| Crystal | Symmetry | Theory | Result |
|---|---|---|---|
| tetragonal GeS$_{2}$ (germanium disulfide) | P4$_{2}$/nmc | rev-vdW-DF2 | unit cell volume (Z = 2) 133.8 Å³ |
| rhombohedral TlSnBr$_{3}$ | R3 | r²SCAN+rVV10 | volume of the unit cell (hexagonal axes, 15 atoms) 579.9 Å³ |
| tetragonal Lu$_{3}$Rh$_{2}$Pt | P4/mmm | r²SCAN+SOC | unit-cell volume (6 atoms) 113.2 Å³ |
| tetragonal Hg$_{2}$SnS$_{4}$ | I-4 | DFT (r2SCAN) | unit cell volume (Z = 2) 362.0 Å³ |
| orthorhombic MgCoAs | Pnma | DFT (r2SCAN) | cell volume V 173.2 Å³; number of formula units Z 4 |
| cubic Ti$_{6}$Ga$_{2}$H | Fm-3m | DFT (r2SCAN) | unit cell volume 520.6 Å³; number of formula units Z 4 |
| cubic Li$_{3}$As (lithium arsenide) | Fm-3m | DFT-PBEsol | unit cell volume 228.8 Å³; number of formula units Z 4 |
| Re3Ru2OsB9 | P-62m | DFT (r2SCAN) | unit cell volume (Z = 2) 286.2 Å³ |